Calculated properties

beta-TiPt by PBEsol+DMFT => γ_el 7.616 mJ/(mol K²)